First-principles data

formula  space group  method  result
orthorhombic Ba$_{6}$Ti$_{5}$S$_{15}$F  C222$_{1}$, No. 20  r2SCAN  Ti–F nearest-neighbor distance 2.10 angstrom; Ti–S nearest-neighbor distance 2.26 angstrom; Ba–S nearest-neighbor distance 3.16 angstrom
monoclinic Sc$_{6}$SnAs$_{2}$S$_{3}$  C2/m, No. 12  r2SCAN  Sc–S nearest-neighbor distance 2.61 angstrom; Sc–As nearest-neighbor distance 2.68 angstrom; Sc–Sn nearest-neighbor distance 2.81 angstrom